DFT results

formula, space group, system, functional, result
BaPtP6, "C2/m, No. 12", -, vdW-DF, transverse speed of sound in a polycrystal 2.404 km/s; elastic Debye temperature 275.1 K
BaSrHgAs2, "Cmc21, No. 36", at the lattice parameters of BaSrHgP2, r²SCAN0+SOC, calculated band gap 1.51 eV
Ta2MoAl7Co, Cm, -, r²SCAN+rVV10, volume 15.0 Å³ per atom
FeNi2, "Cmcm, No. 63", -, DFT-r2SCAN, field gradient Vzz (Fe) 1.00 ×10²¹ V/m²; field gradient's asymmetry (Fe) 0.34
TlBr3, C2/m, -, r²SCAN+rVV10, gap slope with pressure -72.7 meV/GPa; calculated gap slope with log volume 1.03 eV; calculated least direct gap slope with log volume 1.21 eV; hydrostatic bulk modulus 14.2 GPa
PdPt9In2, "P4/mmm, No. 123", -, DFT-r2SCAN, resistivity times mean free path along worst axis 14.6 ×10⁻¹⁶ Ω m²
boron nitride, "F-43m, No. 216", Cu_i, DFT-HSE06, transition level above valence band (+1/0) 4.50 eV; transition level below conduction band (+1/0) 1.30 eV
ordered Mg0.6Cd0.4Te, "R3m, No. 160", -, DFT-HSE06, calculated least direct gap 2.23 eV